First-principles data

Formula & Symmetry & Case & Functional & Remark & Result & expt. \\
\hline
Mn₂GaS₄ & Fd-3m & - & DFT (r2SCAN) & - & Drude plasma frequency 1.95 eV; square root of the mean-square Fermi velocity 2.93 ×10⁵ m/s; electrical resistivity times electron MFP 39.8 ×10⁻¹⁶ Ω m²; transport spin polarization Pt 78 % & - \\
Ca₄SnS₅ & I4 & at a temperature of 600 K & DFT (r2SCAN) & - & force from third-order IFCs as % of that from second-order IFCs at classical thermal displacements 27; percentage contribution of four-phonon processes to the scattering of heat-carrying phonons 20; 100 × κC/(κP + κC) 24 & - \\
Sc2PdPt2Zn & Ibam & - & DFT (r2SCAN) & - & volume 17 Å3/atom & - \\
CaAgF₄ & I4/mcm & - & DFT (r2SCAN) & - & vibrational free energy F_vib at T = 50 K 45 meV/atom; vibrational free energy F_vib at T = 100 K 42 meV/atom; vibrational free energy F_vib at T = 200 K 29 meV/atom; vibrational free energy F_vib at T = 298 K 7 meV/atom; vibrational free energy F_vib at T = 600 K -103 meV/atom; vibrational free energy F_vib at T = 1000 K -306 meV/atom & - \\
Zn₂Sn₂SbAs₃ & C2 & hole carriers & HSE06 + spin-orbit coupling & - & 300 K Seebeck coefficient when doped to 1e+18 carriers per cubic centimeter 344 μV/K; 300 K Seebeck coefficient when doped to 1e+19 carriers per cubic centimeter 176 μV/K; 300 K Seebeck coefficient when doped to 1e+20 carriers per cubic centimeter 78 μV/K; 300 K Seebeck coefficient when doped to 1e+21 carriers per cubic centimeter 32 μV/K & - \\
diamond cubic Si & Fd-3m & (V_Si + V_Si) complex & hybrid DFT (HSE06) & at or just beyond a band edge in HSE06 & (1+/2+) level relative to the valence band maximum -0.07 eV; (1+/2+) level's depth below the conduction band minimum 1.22 eV & - \\
SrAl2O4 & Pnma & - & r2SCAN shifted to the HSE06 gap & - & refractive index n (λ → ∞) 1.80; ε∞ 3.22; index of refraction n for 589 nm light 1.81; long-wavelength Δn 0.015; double refraction for 589 nm light 0.016; V-number 72 & SrAl2O4 (P21): refractive index 1.649 (at 589 nm, least principal value) \\
MnGaSe₃ & Pnma & at a temperature of 600 K & DFT (r2SCAN) & metallic, and in good metals electrons carry most of the heat; the lattice part leaves out scattering by electrons, so may be too high & κph 1.1 W/mK; κL (isotopically pure) 1.1 W/mK; lattice thermal conductivity at a grain size of 100 nm 0.90 W/mK; phonon thermal diffusivity 0.69 mm²/s; isochoric heat capacity Cv 1.66 MJ/(m³ K); mode-heat-capacity-weighted average anharmonic linewidth as a percentage of frequency 6.1 & - \\
BaScPd2 & Pmmn & - & r2SCAN+rVV10 & - & bulk modulus B 46 GPa & - \\
InPS4 & C2/m & - & r2SCAN+rVV10 & - & modulus of rigidity 15.0 GPa; elastic modulus (E) 38.0 GPa; lateral contraction ratio ν 0.27; D_calc 3.33 g cm⁻³; bulk modulus under hydrostatic loading 22.7 GPa; elastic anisotropy index Aᵁ 2.2 & InPS4 (tetragonal, I-4): density 3.177 g/cm³ (calculated from X-ray cell) \\
BaReF6 & R-3 & - & DFT (PBEsol) & - & magnetic moment 0.4 μB/atom & - \\
Sr₂AgFe₂N₃ & C2/c & - & DFT (r2SCAN) & - & stiffness coefficient c11 117 GPa; stiffness coefficient c12 44.0 GPa; stiffness coefficient c13 67.6 GPa; stiffness coefficient c22 169 GPa; stiffness coefficient c23 50.2 GPa; stiffness coefficient c33 130 GPa & - \\